Calculated properties

According to r²SCAN, Ba₂LaN₂Cl (Pc) has a high-frequency dielectric constant of 5.76. According to r²SCAN, K₂CuTaO₄ (P4/mmm) has a high-frequency dielectric constant of 4.34, a frequency of the softest optical mode at the Brillouin-zone center of 86 cm⁻¹, a top of the phonon spectrum at Γ with the LO–TO correction applied of 847 cm⁻¹ and a mean polar phonon frequency of 102 cm⁻¹.